{"formula": "rhombohedral MnO", "sg": "R-3m", "xc": "rigid-ion Morse (force field)", "remark": "doubtful", "unit cell volume (hexagonal axes, Z = 3) [Å³]": 65.65, "volume per atom [Å³]": 10.94}
{"formula": "rhombohedral LiCu3O2", "sg": "R-3m", "xc": "DFT (LDA)", "unit cell volume (hexagonal axes) [Å³]": 213.3, "number of formula units Z": 3, "volume per atom [Å³]": 11.85}
{"formula": "K2In2As2O", "sg": "C2/m", "xc": "SevenNet-l3i5+D3(BJ) (machine-learned potential)", "unit cell volume (14 atoms) [Å³]": 350.0}
{"formula": "D022 VAl3", "sg": "I4/mmm", "xc": "DFT-r2SCAN", "unit cell volume (Z = 2) [Å³]": 115.5}
{"formula": "perovskite LaLuO3", "xc": "DFT-HSE06", "unit cell volume [Å³]": 293.2, "number of formula units Z": 4}
{"formula": "Er2PdAg", "sg": "P4/mmm", "xc": "DFT-r2SCAN", "unit cell volume (4 atoms) [Å³]": 87.85}
{"formula": "monoclinic SiGeO4", "sg": "Cc", "xc": "PET-OMat-S (machine-learned potential)", "unit cell volume (24 atoms) [Å³]": 388.7, "volume per atom [Å³]": 16.20}
{"formula": "Na2TaO3", "sg": "C2/m", "xc": "PET-OMat-S (machine-learned potential)", "unit cell volume [Å³]": 289.2, "number of atoms in the cell": 24}
{"formula": "ST12 Ge", "xc": "GFN1-xTB (tight binding)", "unit cell volume [Å³]": 268.6, "number of atoms in the cell": 12}
{"formula": "C15 YPt2", "xc": "DFT-PBEsol", "unit cell volume [Å³]": 438.2, "number of atoms in the cell": 24, "volume per atom [Å³]": 18.26}
{"formula": "VSe", "sg": "P63/mmc", "xc": "DFT-PBE", "remark": "not the ground state; doubtful", "unit cell volume [Å³]": 71.00, "number of atoms in the cell": 4, "volume per atom [Å³]": 17.75}
{"formula": "tetragonal Al5P2AsSb2", "sg": "I-4m2", "xc": "DFT-r2SCAN", "unit cell volume [Å³]": 486.1, "number of formula units Z": 2}
{"formula": "Mn2CrGeN", "sg": "I4/mcm", "xc": "DFT-PBEsol", "remark": "doubtful", "unit cell volume (Z = 4) [Å³]": 210.9}
{"formula": "hexagonal YNiAl", "sg": "P-62m", "xc": "revPBE", "unit cell volume (9 atoms) [Å³]": 168.0}
{"formula": "monoclinic Sc4FeCoSi2Ge2", "sg": "Cm", "xc": "DFT-r2SCAN", "unit cell volume [Å³]": 327.9, "number of atoms in the cell": 20}
{"formula": "cubic CdAl2Se4", "sg": "Fd-3m", "xc": "MACE-MPA-0 (machine-learned potential)", "unit cell volume [Å³]": 1308, "number of atoms in the cell": 56}
{"formula": "hexagonal Al2CsAgO4", "sg": "P-6m2", "xc": "r2SCAN+D4", "unit cell volume [Å³]": 104.0, "number of atoms in the cell": 8}
{"formula": "monoclinic NaTaOCl4", "sg": "C2", "xc": "DFT (LDA)", "unit cell volume (14 atoms) [Å³]": 293.3}
{"formula": "tetragonal Cu2SnSiP4", "sg": "I-4", "xc": "DFT-PBEsol", "unit cell volume [Å³]": 304.4, "number of formula units Z": 2, "volume per atom [Å³]": 19.03}
{"formula": "monoclinic NaCu3Hf2O6", "sg": "C2/m", "xc": "DFT-r2SCAN", "unit cell volume (24 atoms) [Å³]": 324.7, "volume per atom [Å³]": 13.53}
{"formula": "orthorhombic Fe2N", "sg": "Pbcn", "xc": "DFT-PBEsol", "unit cell volume [Å³]": 107.0, "number of atoms in the cell": 12}
{"formula": "rhombohedral CdHgSe2", "sg": "R3m", "xc": "DFT-PBE", "unit cell volume (hexagonal axes) [Å³]": 362.4, "number of formula units Z": 3}
{"formula": "rhombohedral AgAlTi2O6", "sg": "R-3", "xc": "DFT-r2SCAN", "unit cell volume (hexagonal axes) [Å³]": 657.6, "number of atoms in the cell": 60, "volume per atom [Å³]": 10.96}
{"formula": "triclinic BaSnSb2S6", "sg": "P-1", "xc": "DFT-r2SCAN", "unit cell volume (Z = 1) [Å³]": 279.1}
{"formula": "zinc blende ZnO", "xc": "DFT-PBEsol", "unit cell volume (8 atoms) [Å³]": 94.24}
{"formula": "triclinic Y3CuO6", "sg": "P-1", "xc": "DFT-PBEsol", "unit cell volume [Å³]": 126.4, "number of atoms in the cell": 10}
{"formula": "tetragonal K2MnF5", "sg": "P4/mmm", "xc": "DFT-HSE06", "remark": "not the ground state", "unit cell volume [Å³]": 142.4, "number of formula units Z": 1}
{"formula": "tetragonal Ti2V2Au", "sg": "I4/mmm", "xc": "DFT-PBEsol", "unit cell volume (Z = 2) [Å³]": 149.3}
{"formula": "AgCuHgGeSe4", "sg": "I-4", "xc": "HSE06+D3", "unit cell volume (16 atoms) [Å³]": 381.3}
{"formula": "tetragonal GeBiSbTe4", "sg": "I-4m2", "xc": "DFT-r2SCAN", "unit cell volume [Å³]": 456.5, "number of formula units Z": 2}
{"formula": "tetragonal Hg2CdZnS4", "sg": "I-42m", "xc": "HSE06+D3", "unit cell volume (16 atoms) [Å³]": 371.8}
{"formula": "monoclinic Ga2ScAl3B2N8", "sg": "Cm", "xc": "MACE-MPA-0 (machine-learned potential)", "unit cell volume [Å³]": 318.2, "number of formula units Z": 2}